Computed values

Compound	Symmetry	Case	Theory	Remark	Result
Sc2Mg3Cu2	Cmmm	-	r2SCAN meta-GGA	-	imaginary part of the interband dielectric function at 3 eV 7.7; imaginary part of the interband dielectric function at 5 eV 4.2
SnGeSi	C2/m	-2.4% biaxial strain parallel to (100), zero out-of-plane strain	HSE06 hybrid DFT	without LO-TO splitting	highest phonon wavenumber at q = 0 (without LO–TO splitting) 478 cm⁻¹
NiIrSe4	P2/m	-	r2SCAN+rVV10	-	Vzz at the Ni nucleus 2.45 ×10²¹ V/m²; EFG asymmetry parameter η at the Ni site 0.32; magnitude of the Ni quadrupole coupling constant 9.58 MHz; highest nuclear quadrupole resonance frequency of nickel 4.87 MHz
half-Heusler ScAuSn	-	vacant Au site	HSE06 hybrid DFT	-	acceptor ionization energy (0/-1) 0.03 eV; (0/-1) acceptor level below the conduction band 0.28 eV
Co2Zn2Ge	P-3m1	-1.6% [11-20] uniaxial strain	MACE-MPA-0 (machine-learned potential)	without LO-TO splitting	highest phonon wavenumber at q = 0 (without LO–TO splitting) 271 cm⁻¹
Ca2Zr3O8	C2/m	vacant O site, crystallographic site 4i, (x, y, z) = (0.4, 0, 0.57)	r2SCAN with HSE06 band edges	further charges may be stable	(+2/+1) double donor level above the valence band 3.48 eV; (+2/+1) double donor level below the conduction band 1.91 eV; (+1/0) donor level above the valence band 4.45 eV; donor ionization energy (+1/0) 0.95 eV
Na2Mg2RuH8	Pbam	-	r2SCAN meta-GGA	-	Vzz at the Na nucleus -0.97 ×10²¹ V/m²; EFG asymmetry parameter η at the Na site 0.59; magnitude of the Na quadrupole coupling constant 2.43 MHz; highest nuclear quadrupole resonance frequency of sodium 1.28 MHz; Vzz at the Mg nucleus 0.85 ×10²¹ V/m²; EFG asymmetry parameter η at the Mg site 0.13
CsRbBr2F2	I4mm	Ba on the Rb site, sublattice concentration 1/5	r2SCAN+D3(BJ)-ATM	-	net magnetic moment of the simulation cell (spin only) 1 μ_B; maximum local spin moment 0.444 μ_B